## monoclinic RbK(O2)2 (C2/m, #12)
DFT-r2SCAN results
effective density of valence states at 300 K: 1.1e+20 per cm³
distance to the next valence band of its spin: 0.07 eV
distance to the valence top of the other spin: 0.61 eV

## P42/mnm TaO2(101) on Pm-3m KMnF3(111)
r2SCAN+rVV10 with HSE06 band edges results
remark: this method failed a lab check: a barrier's change between two metals on one substrate
electron barrier: 1.43 eV
hole barrier: 3.64 eV

## tetragonal Cs2PdI2Br4 (I4/mmm, #139), electrons as charge carriers
r2SCAN with spin–orbit coupling results
remark: The undoped crystal's own electrons and holes change the coefficient by 10 μV/K or more up to 10¹⁸ per cm³ at 600 K and up to 10¹⁹ at 900 K, and the second set's often at heavier doping and lower temperature too. Those values hang on the gap, and on giving electrons and holes the same relaxation time. r2SCAN usually makes a gap too narrow. HSE06 gives these bands a gap of 1.02 eV
Seebeck coefficient at 900 K (doping 1e+18 per cm³): -318 μV/K
Seebeck coefficient at 900 K (doping 1e+19 per cm³): -337 μV/K
Seebeck coefficient at 900 K (doping 1e+20 per cm³): -225 μV/K
Seebeck coefficient at 900 K (doping 1e+21 per cm³): -57 μV/K

## ScCu2Si2 (I4/mmm)
DFT-r2SCAN results
unscreened plasma energy of free electrons: 4.53 eV
least unscreened plasma energy over polarisations: 4.21 eV
lowest plasmon: 17.57 eV
sunlight absorbed by an opaque piece: 45 %
daylight through a 10 nm film: 24 %
width of hyperbolic range: 0.00 eV

## cubic yttrium sesquioxide (Ia-3, #206)
DFT-r2SCAN results
highest phonon frequency: 620 cm-1
highest longitudinal phonon frequency at gamma: 620 cm-1
mean phonon frequency: 321 cm-1
Debye temperature of the mean phonon frequency: 615 K
widest phonon gap: 33 cm-1
zero point energy: 59.6 meV/atom
measured: Debye temperature = 465 K (cubic, single crystal)

## monoclinic Ti17O24N6 (C2, #5)
r2SCAN+U shifted to the HSE06 gap results
refractive index at long wavelengths: 2.68
electronic permittivity: 7.16
refractive index at 589 nm: 2.24
birefringence at long wavelengths: 0.274
birefringence at 589 nm: 0.335
onset of direct absorption at 1 per μm: 1.16 eV

## orthorhombic Sr2Pt2Al intermetallic (Immm, #71)
DFT-r2SCAN results
colour CIELAB (L*): 78
colour CIELAB (a*): -3
colour CIELAB (b*): 9
colour CIELAB (C*): 9

## full-Heusler Pd2HfSn
DFT-r2SCAN results
interband ε2 (3 eV): 13
interband ε2 (5 eV): 16

## R-3c Ga2O3(10-11) on an I4/mmm Na2HgO2(001) substrate
r2SCAN+rVV10 results
work of separation: 0.68 J/m²
shortest distance across: 1.92 Å
interface dipole: 2.21 eV

## trigonal yttrium gallium neptunium oxide (YGaNpO6) (P-31c, #163)
DFT-r2SCAN results
net moment: 0.11 μB/atom

## orthorhombic Y2ScCu intermetallic (Imm2, #44)
DFT-r2SCAN results
volume: 24.9 Å³/atom

## amorphous Si:H (12 at.% H, density 2.258 g/cm³)
r2SCAN with HSE06's shift results
remark: a learned potential made the glass; this method failed a lab check: refractive index
refractive index at 633 nm: 4.187